Simulation summary

Cr4ZrVC4 (C2/m) by LDA -> total spin moment 0.00 μB/formula unit
MnRh2Al3 (P4/mmm) by r2SCAN -> magnetic moment per formula unit 2.65 μB
TlBI4 (I-42m) by r2SCAN -> total magnetic moment 0.00 μB per formula unit
KAu2 (P6/mmm) by r2SCAN -> net magnetic moment 0.00 μB/formula unit
Nb6PdGa (Pm-3) by revTPSS -> total magnetic moment 0.00 μB/formula unit
Cu2Te (R-3m) by r²SCAN+rVV10 -> magnetic moment per formula unit 0.00 μB
Rb2K2TiSiF12 (P-3m1) by r2SCAN -> net moment per formula unit 0.00 μB
SbI3Br2Cl6 (P-1) by r²SCAN+D4 -> total magnetic moment per formula unit 0.00 μB
Fe7Cu4Si3 (Cmmm) by r2SCAN -> net moment 16.42 μB/formula unit
Au4HgTl2 (R-3m) by PBEsol -> magnetic moment per formula unit 0.00 μB
CrCo4Al5 (P4/mmm) by r2SCAN -> magnetic moment 0.00 μB per formula unit
GdY5Ag4Al2 (I4/mmm) by r2SCAN (remark: another spin order may be lower) -> net magnetisation per formula unit 7.29 μ_B